Q: What does r2SCAN give for Al2AsP [I-42d] (at 300 K)?
A: The lattice thermal conductivity along the a axis within a single 100 nm grain is 14 W m-1 K-1, the intragranular κ_lat along the b axis (grain size 100 nm) is 14 W m-1 K-1 and the lattice thermal conductivity along the c axis within a single 100 nm grain is 13 W m-1 K-1.

Q: What does r²SCAN+U give for RhGaCoO₄ [P4₁22] (at 300 kelvin)?
A: The lattice thermal conductivity along the a axis within a single 100 nm grain is 11 W m-1 K-1, the intragranular κ_lat along the b axis (grain size 100 nm) is 11 W m-1 K-1 and the lattice thermal conductivity along the c axis within a single 100 nm grain is 12 W m-1 K-1.

Task: estimate the r2SCAN result for CoAsS [Pmn21] (at 600 K).
Answer: lattice thermal conductivity along the a axis within a single 100 nm grain 13 W m-1 K-1, intragranular κ_lat along the b axis (grain size 100 nm) 9.7 W m-1 K-1 and lattice thermal conductivity along the c axis within a single 100 nm grain 12 W m-1 K-1

Q: What does r2SCAN give for MgSbAsO6 [P-31c] (at 300 K)?
A: The lattice thermal conductivity along the a axis within a single 100 nm grain is 9.2 W m-1 K-1, the intragranular κ_lat along the b axis (grain size 100 nm) is 9.2 W m-1 K-1 and the lattice thermal conductivity along the c axis within a single 100 nm grain is 3.9 W m-1 K-1.

Q: What does r²SCAN+rVV10 give for Sr₅Si₂P₆ [Pbam] (at 600 kelvin)?
A: The lattice thermal conductivity along the a axis within a single 100 nm grain is 0.99 W m-1 K-1, the intragranular κ_lat along the b axis (grain size 100 nm) is 0.92 W m-1 K-1 and the lattice thermal conductivity along the c axis within a single 100 nm grain is 2.4 W m-1 K-1.

Task: estimate the r²SCAN+rVV10 result for FeRb₃S₃ [Cmce] (at 300 kelvin).
Answer: lattice thermal conductivity along the a axis within a single 100 nm grain 0.52 W m-1 K-1, intragranular κ_lat along the b axis (grain size 100 nm) 0.47 W m-1 K-1 and lattice thermal conductivity along the c axis within a single 100 nm grain 0.58 W m-1 K-1

Task: estimate the r²SCAN+rVV10 result for V₂BaO₂F₈ [P1̄] (at 600 kelvin).
Answer: lattice thermal conductivity along the a axis within a single 100 nm grain 0.89 W m-1 K-1, intragranular κ_lat along the b axis (grain size 100 nm) 1.0 W m-1 K-1 and lattice thermal conductivity along the c axis within a single 100 nm grain 0.91 W m-1 K-1

Task: estimate the r²SCAN+rVV10 result for Y2SnSe4 [C2/m] (at 300 K).
Answer: lattice thermal conductivity along the a axis within a single 100 nm grain 0.73 W m-1 K-1, intragranular κ_lat along the b axis (grain size 100 nm) 1.2 W m-1 K-1 and lattice thermal conductivity along the c axis within a single 100 nm grain 0.76 W m-1 K-1